formula  symmetry  system  theory  remark  result
CdS0.625Se0.375/InP on InP(110)  -  -  HSE06 + spin-orbit coupling  -  Ev(CdS0.625Se0.375) - Ev(InP) -0.599 eV; computed Eg(CdS0.625Se0.375) 1.75 eV; computed Eg(InP) 1.38 eV
Cu2NpSb2O4Se2  C2/m  -  r²SCAN shifted to the HSE06 gap  -  principal index of refraction at λ = 589 nm with vibration direction 49° from c 2.91; refractive index at 589 nm for light polarized along b 3.31; refractive index n at 40° from [100] (λ = 589 nm) 3.64
ordered In0.6Ga0.4As0.6Sb0.4  Imm2, No. 44  -  r²SCAN+D3(BJ)  doubtful: it includes the strain energy of another functional's geometry  E_form -0.27 eV atom⁻¹
CaMg2N2  P-3m1, No. 164  -  r2SCAN  -  Δa/a (%) per 1% ΔV/V 0.29; relative change in cell parameter c (%) for a relative volume change of 1% 0.41
ordered AuIn0.5Ga0.5SeTe  C2, No. 5  -  PET-OMat-S (machine-learned potential)  -  E_form -0.27 eV atom⁻¹
ZrFe4Cu  F-43m, No. 216  -  r2SCAN  -  Fermi-level DOS projected onto Zr 4d orbitals (per eV per Zr atom) 0.40; Fermi-level DOS projected onto Fe 3d orbitals (per eV per Fe atom) 0.36; Fermi-level DOS projected onto Cu 3d orbitals (per eV per Cu atom) 0.083
BaTiGe2O7  C2  electrons  r²SCAN + spin-orbit coupling  The electrons are so heavy that they may hop rather than move in bands, which the calculation assumes  S (300 K, doping 1e+18 cm⁻³) -776 uV/K; S (300 K, doping 1e+19 cm⁻³) -578 uV/K; S (300 K, doping 1e+20 cm⁻³) -379 uV/K; S (300 K, doping 1e+21 cm⁻³) -180 uV/K
α-AlPO4  -  beryllium replacing aluminum (Be_Al)  r²SCAN with HSE06 band edges  further charges may be stable  unpaired electron number in the q = 0 state 1; unpaired electron number in the q = -1 state 0.00
Mn3Cr3O8  C2/m, No. 12  -  r²SCAN+U  -  volume magnetization μ0M 0.23 T
LaNi2  Fd-3m, No. 227  constrained to the LaRh2 lattice  PBEsol+SOC  -  net magnetization 0.00 Bohr magnetons per atom
Hg(AsF6)Br  P1  -  HSE06  -  computed smallest valence-to-conduction band separation at the same k-point 3.34 eV; computed energy gap including spin-orbit interaction 3.05 eV; computed direct gap Eg,dir with spin-orbit coupling included 3.26 eV
La6RhAl2  P-62m, No. 189  -  r2SCAN  -  V/N 30.1 Å3/atom
amorphous hafnium strontium scandium oxynitride (Sr/(Hf+Sr+Sc) = 0.22, Sc/(Hf+Sr+Sc) = 0.14, N/(N+O) = 0.18)  -  -  r²SCAN+rVV10  a learned potential made the glass  mass density (ρ) 7.53 g/cm3
W3MoS8  P-6m2  at 600 K  r²SCAN+rVV10  -  median heat-carrier MFP 170 nm; κ-weighted median phonon speed 3.0 km s⁻¹; κ-weighted median phonon relaxation time 38 ps
CoPt3Bi8  P2/m, No. 10  -  r²SCAN+rVV10  -  V/N 25.4 Å3/atom
Ag2CdSiTeSe3  Cm  (110) surface  r2SCAN  -  surface energy σ 0.34 J/m^2
BeCN2  I-42d, No. 122  phosphorus replacing nitrogen (P_N), equilibrated with the crystal's decomposition phases  r²SCAN with HSE06 band edges  further charges may be stable  defect formation energy of the +3 charge state for EF at the valence band edge 3.40 eV; defect formation energy of the +2 charge state for EF at the valence band edge 3.86 eV; defect formation energy of the +1 charge state for EF at the valence band edge 4.70 eV; defect formation energy of the 0 charge state for EF at the valence band edge 6.17 eV; defect formation energy of the -1 charge state for EF at the valence band edge 10.67 eV; defect formation energy of the -2 charge state for EF at the valence band edge 14.35 eV
hexagonal close-packed Ir  -  -  WC  -  electronic density of states near the Fermi level (within about 0.2 eV) 1.181 states/eV per atom
KAl2F7  Cmmm, No. 65  -  HSE06+BSE  -  binding energy of the lowest Q = 0 exciton 1.609 eV; EX (lowest bright state) 7.234 eV; refractive index at λ = 589 nm from the Bethe–Salpeter equation 1.487
Cs2NaSnSb2  Ibam, No. 72  -  r²SCAN+rVV10  -  cesium electric field gradient (Vzz) -2.13 ×10²¹ V/m²; electric field gradient asymmetry η at the cesium nucleus 0.65; Cs NQCC (absolute value) 0.177 MHz; highest zero-field quadrupole resonance frequency of the Cs nuclei 0.036 MHz; sodium electric field gradient (Vzz) 0.59 ×10²¹ V/m²; electric field gradient asymmetry η at the sodium nucleus 0.17
CsWBr6  R3m, No. 160  -  r²SCAN+U+rVV10  -  E_form -0.90 eV atom⁻¹
Tl2SnO3  Pnma, No. 62  -  r2SCAN  -  energy above hull (E_hull) 0.0 meV atom⁻¹; cohesive energy of the solid 3.95 eV atom⁻¹; calculated density 9.10 g/cm3; ΔHf (incl. SOC) -1.245 eV atom⁻¹
Ba2LuGaAu2Te6  C2/m, No. 12  -  HSE06  -  computed Eg 0.25 eV
KNa2POS3  Cm, No. 8  under 1 GPa pressure  r2SCAN  -  lowest optical phonon frequency at Γ (imaginary shown as negative) 80.44 1/cm; mean electronic dielectric constant ε∞ 3.276; orientationally averaged refractive index in the long-wavelength limit 1.810
NbWRuCo5  Pmm2, No. 25  neutral vacant niobium site (Va_Nb), supercell size: 32 atoms  r²SCAN+SOC  -  electronic density of states near the Fermi level (within about 0.4 eV) 1.056 states/eV per atom
Fm-3m silver (100) contact to P4/nmm calcium hydride bromide (001)  -  -  r²SCAN+rVV10 with HSE06 band edges  this method failed a lab check: a barrier's change between two metals on one substrate  barrier height ΦBn 1.41 eV; barrier height ΦBp 3.75 eV
Sr4AlNbO8  P2_1/c, No. 14  vacant strontium site (Va_Sr), Wyckoff position 4e (0.36, 0.72, 0.79), at the chemical potential limit most favorable to the defect  r²SCAN with HSE06 band edges  further charges may be stable  defect formation energy of the +2 charge state for EF at the valence band edge 2.17 eV; defect formation energy of the 0 charge state for EF at the valence band edge 3.71 eV; defect formation energy of the -1 charge state for EF at the valence band edge 4.45 eV; defect formation energy of the -2 charge state for EF at the valence band edge 5.75 eV
ZrAsS  Immm  -  r2SCAN  -  shear modulus 70.2 GPa; elastic modulus 173 GPa; Poisson coefficient 0.23; calculated density 5.67 g/cm3; bulk modulus under hydrostatic loading 106 GPa; universal anisotropic index 0.42
AgZn2GaS4  I-42m  -  r²SCAN shifted to the HSE06 gap  -  computed absorption onset relative to the band gap 0.06 eV; direct optical absorption onset E_onset at 10 μm⁻¹ 3.98 eV; direct contribution to the absorption coefficient at 589 nm 0.00 per μm; ideal solar cell efficiency for a 0.5 μm thick absorber with direct absorption only 7.3 %
antiperovskite Ce3AlC  -  (1 1 0) surface, top layer CeAlC, then 2 Ce  r2SCAN  -  work function φ 2.82 eV
Ba2Au3Zn4Bi  P-4m2, No. 115  -  r2SCAN  -  unscreened Drude plasma frequency ħω_p 3.41 eV; lowest principal unscreened plasma frequency 1.66 eV; energy of the lowest plasmon mode 10.40 eV; localized surface plasmon resonance quality factor −ε1/ε2 at 633 nm 0.22; solar absorptance at zero transmittance 38 %; VLT (10 nm film) 25 %
LaY4Au5  P4/mmm, No. 123  -  r2SCAN  -  unscreened Drude plasma frequency ħω_p 4.79 eV; lowest principal unscreened plasma frequency 3.29 eV; energy of the lowest plasmon mode 11.95 eV; localized surface plasmon resonance quality factor −ε1/ε2 at 633 nm 0.49; solar absorptance at zero transmittance 38 %; VLT (10 nm film) 46 %